Computed values

Q: What does r²SCAN+U give for NiCr2GeO6 in R3, rhombohedral?
A: The molar heat capacity at constant volume at 50 K is 10 J/(mol K), the molar heat capacity at constant volume at 100 K is 49 J/(mol K), the molar heat capacity at constant volume at 200 K is 129 J/(mol K), the molar heat capacity at constant volume at 298 K is 178 J/(mol K), the molar heat capacity at constant volume at 600 K is 227 J/(mol K) and the molar heat capacity at constant volume at 1000 K is 241 J/(mol K).

Q: What does r2SCAN meta-GGA give for SrTe3O8 in P42/m, tetragonal?
A: The molar heat capacity at constant volume at 50 K is 42 J/(mol K), the molar heat capacity at constant volume at 100 K is 98 J/(mol K), the molar heat capacity at constant volume at 200 K is 184 J/(mol K), the molar heat capacity at constant volume at 298 K is 230 J/(mol K), the molar heat capacity at constant volume at 600 K is 278 J/(mol K) and the molar heat capacity at constant volume at 1000 K is 292 J/(mol K).